Calculated properties

formula & space group & method & remark & result \\
\hline
SrCd2N2 & P-3m1 & GAM & - & volume of the unit cell 89.97 Å³; number of atoms in the cell 5 \\
cubic LaCu$_{7}$O$_{12}$ & #204 & HSE06 & - & volume of the unit cell 385.2 Å³; number of atoms in the cell 40; volume per atom 9.630 Å³ \\
tetragonal Na$_{3}$TlSe & #139 & r2SCAN+rVV10 & - & volume of the unit cell (Z = 4) 524.8 Å³ \\
sillenite-type Bi$_{12}$AlO$_{20}$ & - & r²SCAN & - & volume of the unit cell (Z = 2) 1032 Å³ \\
NaCl-type ScS & - & LDA & - & volume of the unit cell 133.2 Å³; number of formula units Z 4; volume per atom 16.65 Å³ \\
tetragonal Cu$_{2}$NiSi & #119 & r²SCAN & - & volume of the unit cell (Z = 2) 89.04 Å³; volume per atom 11.13 Å³ \\
orthorhombic Be$_{2}$CuScTe$_{4}$ & #42 & PBEsol & - & volume of the unit cell (Z = 4) 819.2 Å³ \\
monoclinic Cr$_{2}$TiS$_{4}$ & #12 & MACE-MPA-0 (machine-learned potential) & - & volume of the unit cell (14 atoms) 238.9 Å³ \\
In2GaAlP4 & Fmm2 & PET-OMat-S (machine-learned potential) & - & volume of the unit cell 1501 Å³; number of formula units Z 8; volume per atom 23.45 Å³ \\
IrSbSi22O48 & C2/m & r2SCAN0 & - & volume of the unit cell (Z = 2) 1138 Å³ \\
hcp Cd & - & PBEsol & - & volume of the unit cell (2 atoms) 41.55 Å³ \\
Y2CoAlO6 & P21/c & r2SCAN+U & - & volume of the unit cell (20 atoms) 204.0 Å³; volume per atom 10.20 Å³ \\
orthorhombic Sn$_{2}$ZnO$_{3}$ & #35 & RPBE & doubtful: it relaxed to a cell whose proportions differ from the given one's by over 8% & volume of the unit cell 534.3 Å³; number of atoms in the cell 24 \\
tetragonal Fr$_{2}$NbSeI$_{4}$Cl & #107 & PET-MAD-S 1.6 (machine-learned potential) & - & volume of the unit cell (18 atoms) 732.5 Å³ \\
L21 Rh$_{2}$MnAl & - & r²SCAN & - & volume of the unit cell (16 atoms) 217.4 Å³; volume per atom 13.59 Å³ \\
hexagonal Sc$_{2}$GeS & #194 & r²SCAN & - & volume of the unit cell (Z = 2) 158.3 Å³; volume per atom 19.78 Å³ \\
monoclinic MnPtSe$_{4}$ & #12 & rev-vdW-DF2 & - & volume of the unit cell 245.1 Å³; number of atoms in the cell 12 \\
monoclinic TiMo$_{3}$N$_{4}$ & #10 & r²SCAN & - & volume of the unit cell 79.26 Å³; number of atoms in the cell 8 \\
tetragonal La$_{3}$NiN$_{3}$ & #123 & PBEsol & - & volume of the unit cell 119.3 Å³; number of formula units Z 1 \\
monoclinic Na$_{2}$Zn$_{3}$SnAs$_{4}$ & #8 & r²SCAN & - & volume of the unit cell 450.2 Å³; number of atoms in the cell 20 \\
tetragonal Mg$_{4}$Ta$_{2}$Pd$_{3}$Ir$_{3}$ & #123 & r2SCAN+rVV10 & - & volume of the unit cell 183.9 Å³; number of atoms in the cell 12 \\
monoclinic HfSnPt$_{2}$S$_{8}$ & #10 & LDA & doubtful: it relaxed to a cell whose proportions differ from the given one's by over 8% & volume of the unit cell (12 atoms) 229.1 Å³ \\
tetragonal K$_{2}$MnOF$_{4}$ & #123 & r2SCANh & - & volume of the unit cell (Z = 1) 124.4 Å³ \\
Cs2GeCl6 & Fm-3m & rev-vdW-DF2 & - & volume of the unit cell (Z = 4) 1060 Å³ \\
monoclinic Ti$_{2}$TaNbV$_{2}$N$_{6}$ & #5 & r²SCAN & - & volume of the unit cell 232.7 Å³; number of formula units Z 2; volume per atom 9.697 Å³ \\
orthorhombic TiSi & #65 & PET-MAD-S 1.6 (machine-learned potential) & - & volume of the unit cell 58.08 Å³; number of formula units Z 2 \\
orthorhombic Cd$_{5}$S$_{2}$Se$_{3}$ & #44 & PBEsol & - & volume of the unit cell 536.2 Å³; number of formula units Z 2 \\
tetragonal HfZrSi$_{2}$O$_{8}$ & #119 & PBEsol & - & volume of the unit cell 259.4 Å³; number of formula units Z 2 \\
trigonal Au$_{3}$ScO$_{6}$ & #164 & r2SCAN+rVV10 & - & volume of the unit cell (Z = 1) 133.9 Å³ \\
monoclinic RbHfAsSe & #11 & r²SCAN & - & volume of the unit cell (8 atoms) 218.6 Å³ \\
orthorhombic HgBe$_{2}$Te$_{3}$ & #44 & r2SCAN+rVV10 & - & volume of the unit cell (12 atoms) 309.7 Å³ \\
zincblende CdTe & - & PET-MAD-S 1.6 (machine-learned potential) & - & volume of the unit cell (Z = 4) 281.5 Å³ \\